Simulation summary

We ran r2SCAN on LaRh4Ir2 (space group I4/mmm) and found that its formation energy relative to the convex hull is 70 meV atom⁻¹, its atomization energy per atom is 5.98 eV atom⁻¹, its electronic DOS g(EF) is 1.26 per eV per atom, its bare Sommerfeld coefficient is 20.72 mJ/(mol K²), its ρ_calc is 13.56 g/cm³ and its spin-orbit-corrected formation energy per atom is -0.289 eV atom⁻¹.

We ran r2SCAN on Au1 Ga4 Y1 (space group Cmcm, No. 63) and found that its formation energy relative to the convex hull is 78 meV atom⁻¹, its atomization energy per atom is 3.58 eV atom⁻¹, its electronic DOS g(EF) is 0.31 per eV per atom, its bare Sommerfeld coefficient is 4.44 mJ/(mol K²), its ρ_calc is 8.28 g/cm³ and its spin-orbit-corrected formation energy per atom is -0.448 eV atom⁻¹.

When Sr5 Zn6 (space group Cmmm, No. 65) is calculated with r2SCAN, the formation energy relative to the convex hull is 6 meV atom⁻¹, the atomization energy per atom is 1.83 eV atom⁻¹, the electronic DOS g(EF) is 0.84 per eV per atom, the bare Sommerfeld coefficient is 21.8 mJ/(mol K²) and the ρ_calc is 4.22 g/cm³.

We ran r2SCAN on In1 Ta7 (space group Cmmm, No. 65) and found that its formation energy relative to the convex hull is 0.0 meV atom⁻¹, its atomization energy per atom is 7.27 eV atom⁻¹, its electronic DOS g(EF) is 0.71 per eV per atom, its bare Sommerfeld coefficient is 13.44 mJ/(mol K²), its ρ_calc is 15.57 g/cm³ and its spin-orbit-corrected formation energy per atom is -0.011 eV atom⁻¹.

When TiNiIr2 (space group P4/mmm) is calculated with r2SCAN, the formation energy relative to the convex hull is 4 meV atom⁻¹, the atomization energy per atom is 6.58 eV atom⁻¹, the electronic DOS g(EF) is 0.54 per eV per atom, the bare Sommerfeld coefficient is 5.04 mJ/(mol K²), the ρ_calc is 15.23 g/cm³ and the spin-orbit-corrected formation energy per atom is -0.685 eV atom⁻¹.

When Rb2Cu3NiF12 (space group R-3m) is calculated with r2SCAN+U, the formation energy relative to the convex hull is 0.0 meV atom⁻¹, the electronic DOS g(EF) is 0.26 per eV per atom, the bare Sommerfeld coefficient is 11.0 mJ/(mol K²) and the ρ_calc is 4.16 g/cm³.

We ran r2SCAN on TiNbWIr (space group F-43m) and found that its formation energy relative to the convex hull is 81 meV atom⁻¹, its atomization energy per atom is 7.01 eV atom⁻¹, its electronic DOS g(EF) is 0.30 per eV per atom, its bare Sommerfeld coefficient is 2.84 mJ/(mol K²), its ρ_calc is 13.57 g/cm³ and its spin-orbit-corrected formation energy per atom is -0.449 eV atom⁻¹.

We ran r2SCAN on TiNi4Rh (space group F-43m) and found that its formation energy relative to the convex hull is 83 meV atom⁻¹, its atomization energy per atom is 5.08 eV atom⁻¹, its electronic DOS g(EF) is 0.89 per eV per atom, its bare Sommerfeld coefficient is 12.54 mJ/(mol K²) and its ρ_calc is 9.01 g/cm³.

We ran r2SCAN on Fe6 La1 Sn6 (space group P6/mmm, No. 191) and found that its formation energy relative to the convex hull is 125 meV atom⁻¹, its atomization energy per atom is 4.01 eV atom⁻¹, its electronic DOS g(EF) is 0.51 per eV per atom, its bare Sommerfeld coefficient is 15.6 mJ/(mol K²), its ρ_calc is 8.29 g/cm³ and its spin-orbit-corrected formation energy per atom is -0.046 eV atom⁻¹.

When Cu1 Pd1 Sc1 Zn1 (space group F4̄3m, No. 216) is calculated with r2SCAN, the formation energy relative to the convex hull is 58 meV atom⁻¹, the atomization energy per atom is 3.88 eV atom⁻¹, the electronic DOS g(EF) is 0.49 per eV per atom, the bare Sommerfeld coefficient is 4.60 mJ/(mol K²) and the ρ_calc is 7.65 g/cm³.

We ran r2SCAN on Ca3 Ge3 Ni1 (space group C2/m, No. 12) and found that its formation energy relative to the convex hull is 9 meV atom⁻¹, its atomization energy per atom is 3.89 eV atom⁻¹, its electronic DOS g(EF) is 0.35 per eV per atom, its bare Sommerfeld coefficient is 5.81 mJ/(mol K²) and its ρ_calc is 4.33 g/cm³.

We ran r2SCAN on Cr6 P4 Sc1 (space group P6̄m2, No. 187) and found that its formation energy relative to the convex hull is 21 meV atom⁻¹, its atomization energy per atom is 4.12 eV atom⁻¹, its electronic DOS g(EF) is 0.32 per eV per atom, its bare Sommerfeld coefficient is 8.2 mJ/(mol K²) and its ρ_calc is 5.24 g/cm³.

We ran r2SCAN on Ca4HfTa3N8 (space group R-3m) and found that its formation energy relative to the convex hull is 10 meV atom⁻¹, its atomization energy per atom is 6.34 eV atom⁻¹, its electronic DOS g(EF) is 0.26 per eV per atom, its bare Sommerfeld coefficient is 9.8 mJ/(mol K²), its ρ_calc is 8.43 g/cm³ and its spin-orbit-corrected formation energy per atom is -1.527 eV atom⁻¹.

We ran r2SCAN on Ir1 Nb3 Pt2 (space group P4/mmm, No. 123) and found that its formation energy relative to the convex hull is 0.0 meV atom⁻¹, its atomization energy per atom is 6.98 eV atom⁻¹, its electronic DOS g(EF) is 0.61 per eV per atom, its bare Sommerfeld coefficient is 8.64 mJ/(mol K²), its ρ_calc is 14.84 g/cm³ and its spin-orbit-corrected formation energy per atom is -0.678 eV atom⁻¹.

When La3 Rh2 Si4 (space group C2/m, No. 12) is calculated with r2SCAN, the formation energy relative to the convex hull is 53 meV atom⁻¹, the atomization energy per atom is 5.55 eV atom⁻¹, the electronic DOS g(EF) is 0.63 per eV per atom, the bare Sommerfeld coefficient is 13.32 mJ/(mol K²) and the ρ_calc is 6.19 g/cm³.

We ran r2SCAN+rVV10 on Ag2 As1 S4 Te1 (space group P1, No. 1) and found that its formation energy relative to the convex hull is 81 meV atom⁻¹, its atomization energy per atom is 3.07 eV atom⁻¹, its electronic DOS g(EF) is 0.24 per eV per atom, its bare Sommerfeld coefficient is 4.48 mJ/(mol K²), its ρ_calc is 4.58 g/cm³ and its spin-orbit-corrected formation energy per atom is -0.040 eV atom⁻¹.

We ran r2SCAN on La2 Mg5 Sc1 (space group I4/mmm, No. 139) and found that its formation energy relative to the convex hull is 69 meV atom⁻¹, its atomization energy per atom is 2.62 eV atom⁻¹, its electronic DOS g(EF) is 0.85 per eV per atom, its bare Sommerfeld coefficient is 16.00 mJ/(mol K²) and its ρ_calc is 3.44 g/cm³.

When Ag1 Ga1 Sc1 (space group C2/m, No. 12) is calculated with r2SCAN, the formation energy relative to the convex hull is 38 meV atom⁻¹, the atomization energy per atom is 3.68 eV atom⁻¹, the electronic DOS g(EF) is 0.45 per eV per atom, the bare Sommerfeld coefficient is 3.15 mJ/(mol K²) and the ρ_calc is 6.63 g/cm³.

We ran r2SCAN on Ca2 Cu2 Ge3 (space group Cmcm, No. 63) and found that its formation energy relative to the convex hull is 32 meV atom⁻¹, its atomization energy per atom is 3.85 eV atom⁻¹, its electronic DOS g(EF) is 0.31 per eV per atom, its bare Sommerfeld coefficient is 5.11 mJ/(mol K²) and its ρ_calc is 5.34 g/cm³.

We ran r2SCAN on Ge1 Ir1 Sn3 (space group C2/m, No. 12) and found that its formation energy relative to the convex hull is 131 meV atom⁻¹, its atomization energy per atom is 4.21 eV atom⁻¹, its electronic DOS g(EF) is 0.27 per eV per atom, its bare Sommerfeld coefficient is 3.15 mJ/(mol K²), its ρ_calc is 9.18 g/cm³ and its spin-orbit-corrected formation energy per atom is -0.040 eV atom⁻¹.

When La4 Pt1 Rh1 Te2 (space group P2/m, No. 10) is calculated with r2SCAN+rVV10, the formation energy relative to the convex hull is 46 meV atom⁻¹, the atomization energy per atom is 5.61 eV atom⁻¹, the electronic DOS g(EF) is 0.75 per eV per atom, the bare Sommerfeld coefficient is 14.24 mJ/(mol K²), the ρ_calc is 7.59 g/cm³ and the spin-orbit-corrected formation energy per atom is -1.368 eV atom⁻¹.

We ran r2SCAN on Pt1 Rh3 Zn4 (space group P4/mmm, No. 123) and found that its formation energy relative to the convex hull is 15 meV atom⁻¹, its atomization energy per atom is 3.98 eV atom⁻¹, its electronic DOS g(EF) is 0.35 per eV per atom, its bare Sommerfeld coefficient is 6.64 mJ/(mol K²), its ρ_calc is 11.79 g/cm³ and its spin-orbit-corrected formation energy per atom is -0.488 eV atom⁻¹.

We ran r2SCAN on C1 In1 Mn1 Mo1 (space group P3̄m1, No. 164) and found that its formation energy relative to the convex hull is 75 meV atom⁻¹, its atomization energy per atom is 4.76 eV atom⁻¹, its electronic DOS g(EF) is 0.31 per eV per atom, its bare Sommerfeld coefficient is 2.96 mJ/(mol K²) and its ρ_calc is 8.40 g/cm³.

We ran r2SCAN on BaCaAu2 (space group P63/mmc) and found that its formation energy relative to the convex hull is 77 meV atom⁻¹, its atomization energy per atom is 3.49 eV atom⁻¹, its electronic DOS g(EF) is 0.40 per eV per atom, its bare Sommerfeld coefficient is 3.76 mJ/(mol K²), its ρ_calc is 7.86 g/cm³ and its spin-orbit-corrected formation energy per atom is -0.735 eV atom⁻¹.

We ran r2SCAN on N3 Rh1 Sr3 (space group P6₃/m, No. 176) and found that its formation energy relative to the convex hull is 59 meV atom⁻¹, its atomization energy per atom is 4.21 eV atom⁻¹, its electronic DOS g(EF) is 0.45 per eV per atom, its bare Sommerfeld coefficient is 7.49 mJ/(mol K²) and its ρ_calc is 5.01 g/cm³.

We ran r2SCAN on Ga4 Pd1 Sc1 (space group Cmcm, No. 63) and found that its formation energy relative to the convex hull is 40 meV atom⁻¹, its atomization energy per atom is 3.77 eV atom⁻¹, its electronic DOS g(EF) is 0.25 per eV per atom, its bare Sommerfeld coefficient is 3.60 mJ/(mol K²) and its ρ_calc is 6.99 g/cm³.

We ran r2SCAN on Ag2 Ba6 Pd1 Pt1 (space group P2₁/c, No. 14) and found that its formation energy relative to the convex hull is 32 meV atom⁻¹, its atomization energy per atom is 3.20 eV atom⁻¹, its electronic DOS g(EF) is 0.61 per eV per atom, its bare Sommerfeld coefficient is 14.4 mJ/(mol K²), its ρ_calc is 5.43 g/cm³ and its spin-orbit-corrected formation energy per atom is -0.411 eV atom⁻¹.

When AgGa8Al5 (space group I-4) is calculated with r2SCAN, the formation energy relative to the convex hull is 121 meV atom⁻¹, the atomization energy per atom is 3.00 eV atom⁻¹, the electronic DOS g(EF) is 0.37 per eV per atom, the bare Sommerfeld coefficient is 12.2 mJ/(mol K²) and the ρ_calc is 5.19 g/cm³.

When Bi1 Pd9 Zr2 (space group P4/mmm, No. 123) is calculated with r2SCAN, the formation energy relative to the convex hull is 9 meV atom⁻¹, the atomization energy per atom is 4.85 eV atom⁻¹, the electronic DOS g(EF) is 0.32 per eV per atom, the bare Sommerfeld coefficient is 9.0 mJ/(mol K²), the ρ_calc is 11.37 g/cm³ and the spin-orbit-corrected formation energy per atom is -0.622 eV atom⁻¹.

When Ga1 S2 Sn1 (space group I4/mcm, No. 140) is calculated with r2SCAN, the formation energy relative to the convex hull is 116 meV atom⁻¹, the atomization energy per atom is 3.53 eV atom⁻¹, the electronic DOS g(EF) is 0.26 per eV per atom, the bare Sommerfeld coefficient is 2.44 mJ/(mol K²), the ρ_calc is 4.36 g/cm³ and the spin-orbit-corrected formation energy per atom is -0.527 eV atom⁻¹.

When In1 La6 Sn1 (space group P4/mmm, No. 123) is calculated with r2SCAN, the formation energy relative to the convex hull is 0.0 meV atom⁻¹, the atomization energy per atom is 4.13 eV atom⁻¹, the electronic DOS g(EF) is 1.11 per eV per atom, the bare Sommerfeld coefficient is 20.96 mJ/(mol K²), the ρ_calc is 6.81 g/cm³ and the spin-orbit-corrected formation energy per atom is -0.473 eV atom⁻¹.

We ran r2SCAN on As2 Pd4 Sn1 Sr1 (space group P4/mmm, No. 123) and found that its formation energy relative to the convex hull is 51 meV atom⁻¹, its atomization energy per atom is 4.07 eV atom⁻¹, its electronic DOS g(EF) is 0.39 per eV per atom, its bare Sommerfeld coefficient is 7.28 mJ/(mol K²), its ρ_calc is 8.28 g/cm³ and its spin-orbit-corrected formation energy per atom is -0.668 eV atom⁻¹.